Q: What does MACE-MPA-0 (machine-learned potential) give for trigonal Nb₅Mo [P3̄m1] (remark: without LO-TO splitting)?
A: The highest zone-center phonon frequency is 225 cm-1.

Task: estimate the HSE06 result for trigonal HfTaSi₂C₄ [P3m1] (remark: without LO-TO splitting).
Answer: highest zone-center phonon frequency 832 cm-1

Task: estimate the PBEsol result for triclinic In₂Si₂S₃O₃ [P1] (remark: without LO-TO splitting).
Answer: highest zone-center phonon frequency 853 cm-1

Task: estimate the rVV10 result for monoclinic C₁₃H₁₀P₄O₅ [C2] (remark: without LO-TO splitting).
Answer: highest zone-center phonon frequency 3137 cm-1